Simulation summary

According to SevenNet-l3i5 (machine-learned potential), magnetite (Fe3O4) (Fd-3m) has a conventional cell volume (Z = 8) of 625.4 Å³ and a volume per atom of 11.17 Å³. According to DFT (r2SCAN), NiWO4 (Cmmm) has a unit cell volume (Z = 2) of 127.7 Å³ and a volume per atom of 10.64 Å³. At the DFT-PBEsol level, Ba6O15Pd5 (#155) shows a unit-cell volume (hexagonal axes) of 1163 Å³ and a number of atoms in the cell of 78. According to DFT-PBEsol, pyrite-type PdSe2 has a volume of the unit cell (Z = 4) of 233.0 Å³.